Simulation summary

According to r²SCAN, Ni4CoLa in Cmmm has a unit cell volume of 170.6 Å³ and a number of formula units Z of 2.

At the r2SCAN+rVV10 level, SiN2O7 in P-1 shows a unit cell volume of 519.6 Å³ and a number of atoms in the cell of 40.

At the PET-OMAD-S (machine-learned potential) level, LiGa in Fd-3m shows a unit-cell volume of 233.1 Å³ and a number of atoms in the cell of 16.

According to r²SCAN, TiAlBiSrO6 in R3 has a conventional cell volume (hexagonal axes) of 343.5 Å³, a number of formula units Z of 3 and a volume per atom of 11.45 Å³.

At the r2SCAN+rVV10 level, ordered Na0.5Li0.5Ca2SbO in I4/mmm shows a unit cell volume of 403.6 Å³ and a number of atoms in the cell of 20.

According to HSE, RbHI2 in I4/mcm has a conventional cell volume of 632.3 Å³, a number of atoms in the cell of 16 and a volume per atom of 39.52 Å³.

According to r²SCAN, cubic ZrPbO3 has a unit cell volume (Z = 1) of 72.05 Å³ and a volume per atom of 14.41 Å³.

At the SevenNet-0 (machine-learned potential) level, ordered Sr0.5Ca0.5AuGa in P-3m1 shows a cell volume V (6 atoms) of 143.5 Å³.

At the GGA-PBEsol level, Ti2NbCN2 in I4mm shows a volume of the conventional unit cell of 119.2 Å³ and a number of formula units Z of 2.

According to MACE-MPA-0 (machine-learned potential), ordered Ga0.2Al0.8P0.4Sb0.6 in Imm2 has a cell volume (20 atoms) of 514.9 Å³ and a volume per atom of 25.75 Å³.

According to SevenNet-l3i5 (machine-learned potential), Hg3Sb2 in Pn-3m has a unit cell volume (Z = 2) of 339.5 Å³.

At the GGA-PBE level, low-temperature Al11Mn4 shows a unit cell volume of 210.6 Å³, a number of atoms in the cell of 15 and a volume per atom of 14.04 Å³.

According to GGA-PBEsol, Rh3Y2Si in P63/mmc has a conventional cell volume of 201.7 Å³, a number of formula units Z of 2 and a volume per atom of 16.81 Å³.

At the PBE+D4 level, wurtzite GaSb in P63mc shows a cell volume V of 114.1 Å³ and a number of atoms in the cell of 4.

According to r²SCAN, In2Ir2NiFeTi2 in P-4m2 has a cell volume V of 121.1 Å³ and a number of formula units Z of 1.

According to r²SCAN, Ba2Sc8Mg6Zr8PdC11 in R-3m has a unit-cell volume (hexagonal axes) of 2034 Å³, a number of formula units Z of 3 and a volume per atom of 18.83 Å³.